Calculated properties

When LiVHP$_{2}$O$_{7}$ [P$\bar{1}$, #2] is calculated with r2SCAN+U, the largest spin magnetic moment in an atom-centered sphere is 2.27 μ_B.
We ran r2SCAN on SnSb2Se5 [P1] (remark: signs depend on the cell's orientation) and found that its SHG coefficient d$_{31}$ is -9.28 pm/V, its SHG coefficient d$_{22}$ is 4.35 pm/V, its SHG coefficient d$_{14}$ is -3.07 pm/V and its SHG coefficient d$_{12}$ is 0.64 pm/V.
When Ni$_{5}$V(PO$_{4}$)$_{6}$ [R3, #146] is calculated with r2SCAN+U, the formation energy relative to the convex hull is 120 meV per atom and the calculated density is 3.60 g cm⁻³.
When Al$_{6}$CON$_{4}$ [P2$_{1}$, #4] is calculated with HSEsol, the theoretical direct band gap is 4.98 eV, the calculated density is 3.25 g cm⁻³ and the energy relative to competing phases is 37 meV per atom.
We ran r2SCAN on Lu$_{5}$Ir$_{4}$Si$_{10}$ [P4/mbm, #127] and found that its ΔE$_{f}$ is -0.92 eV/atom.
When NaAlSeS [I2$_{1}$2$_{1}$2$_{1}$, #24] is calculated with r2SCAN, the modulus of the aluminum nuclear quadrupole coupling e²Qq/h is 3.74 MHz, the highest zero-field quadrupole resonance frequency of the Al nuclei is 1.01 MHz, the V$_{zz}$ at the Se nucleus is 13.4 ×10²¹ V/m², the electric field gradient asymmetry η at the selenium nucleus is 0.67, the V$_{zz}$ at the S nucleus is 6.84 ×10²¹ V/m² and the electric field gradient asymmetry η at the sulfur nucleus is 0.89.
We ran r2SCAN on Sr$_{4}$Al$_{6}$MoO$_{16}$ [I$\bar{4}$m2, #119] and found that its ordinary refractive index is 1.625 and its n (E ∥ c) is 1.632.
When Ca2ZnAs2 [Cmc21] is calculated with r2SCAN+rVV10, the bulk elastic modulus is 54 GPa.
When C$_{13}$H$_{14}$MnNO$_{3}$ [C2, #5] is calculated with r2SCAN+rVV10, the elastic stiffness C44 is 5.4 GPa, the elastic stiffness C55 is 5.7 GPa, the elastic stiffness C66 is 6.7 GPa, the elastic stiffness C15 is 1.5 GPa, the elastic stiffness C25 is -0.3 GPa and the elastic stiffness C35 is -1.8 GPa.
When YInSeS [P-6m2] is calculated with r2SCAN+rVV10, the Y root mean square displacement (1D RMSD) at 298 K is 0.095 angstrom, the In root mean square displacement (1D RMSD) at 298 K is 0.239 angstrom, the Se root mean square displacement (1D RMSD) at 298 K is 0.098 angstrom and the S root mean square displacement (1D RMSD) at 298 K is 0.102 angstrom.
When Sr$_{2}$Pd$_{3}$AuSi$_{4}$ [P$\bar{4}$m2, #115] is calculated with r2SCAN, the average Bader charge of Sr is 1.39 e, the average Bader charge of Pd is -0.71 e, the average Bader charge of Au is -0.96 e and the average Bader charge of Si is 0.08 e.
When Sr2Ag6InGa [C2/m] is calculated with r2SCAN, the Re ε$_{r}$ at 633 nm wavelength is -10 and the imaginary permittivity ε″ at 633 nm is 12.
When a defect pair of a substitutional iron impurity at the gallium site and a substitutional aluminum impurity at the gallium site in hexagonal GaN is calculated with r2SCAN, the transition level ε(0/1-) measured from the VBM is 2.48 eV.
We ran HSE06 on Hf2TaVC4 [I4/mmm] (remark: doubtful: it includes the strain energy of another functional's geometry) and found that its ΔE$_{f}$ is -0.75 eV/atom.
When FeCo$_{3}$Ni$_{3}$ [P6$_{3}$/m, #176] is calculated with r2SCAN, the lattice parameter a is 6.562 angstrom, the lattice constant c is 4.026 angstrom, the calculated density is 9.043 g cm⁻³, the average distance from each atom to its closest neighbor is 2.453 angstrom and the closest atom–atom distance is 2.436 angstrom.
We ran r2SCAN on NaTeO$_{2}$Br [P2$_{1}$/m, #11] and found that its formation energy relative to the convex hull is 74 meV per atom, its cohesive energy of the solid is 3.35 eV/atom, its calculated density is 4.35 g cm⁻³ and its ΔH$_{f}$ (incl. SOC) is -1.271 eV/atom.